DFT results

Crystal	Symmetry	Functional	Result
K2PbIn2O6	Cmcm, #63	r²SCAN	cell volume (44 atoms) 707.5 Å³; volume per atom 16.08 Å³
ordered Ga0.5Al0.5As0.5Sb0.5	R3m, #160	r²SCAN	cell volume (hexagonal axes) 310.1 Å³; number of atoms in the cell 12
W2Se	C2/m, #12	GFN1-xTB (tight binding)	cell volume (24 atoms) 453.3 Å³; volume per atom 18.89 Å³
ordered SnZnS1.5Se0.5	P3m1, #156	GGA-PBEsol	cell volume (8 atoms) 207.1 Å³